crystal	space group	system	method	remark	S (900 K, doping 1e+18 cm⁻³) [uV/K]	S (900 K, doping 1e+19 cm⁻³) [uV/K]	S (900 K, doping 1e+20 cm⁻³) [uV/K]	S (900 K, doping 1e+21 cm⁻³) [uV/K]
WScYO6	P-31c	holes	HSE06+SOC	-	882	683	485	286
CaAl2Si2-type BaMg2As2	P-3m1	holes	HSE06+SOC	-	664	467	277	130
MoCa3O6	C2/m	holes	HSE06+SOC	The holes are so heavy that they may hop rather than move in bands, which the calculation assumes	888	690	492	293
ordered In0.5Al0.5P	P-4m2	holes	r2SCAN+SOC	-	682	485	294	140
Cu3AsO4	I-42m	CB electrons	r2SCAN+SOC	The undoped crystal's own electrons and holes change the coefficient by 10 μV/K or more up to 10²⁰ per cm³ at 300 K, up to 10²¹ at 600 K and up to 10²¹ at 900 K, and the second set's often at heavier doping and lower temperature too. Those values hang on the overlap, and on giving electrons and holes the same relaxation time. r2SCAN can close a real gap. HSE06 gives these bands a gap of 0.39 eV	-66	-66	-66	-63
Ca5GeSe6	C2/m	holes	HSE06+SOC	-	758	560	362	165
SiP2Se6	R3	electrons	r2SCAN+SOC	-	-530	-340	-191	-119
SnZrF6	P2/c	CB electrons	HSE06+SOC	-	-719	-521	-324	-133